[r2SCAN+U+V (U and V by linear response)] CrSeCl (space group Pmma), element: Cr: largest moment of an atom by r2SCAN+U+V = 3.09 μB